First-principles data

r²SCAN gives BaGa2GeSe6 (space group P1) a density of 5.00 g/cm³, an energy above competing phases of 6 meV/atom and a cohesive energy of 3.66 eV/atom. As measured, BaGa2GeSe6 (trigonal, R3) has a density of 5.201 g/cm³ (X-ray density). r2SCAN+rVV10 gives Na3LaBr6 (space group P-31c) a density of 3.59 g/cm³, an energy above competing phases of 64 meV/atom and a cohesive energy of 3.59 eV/atom.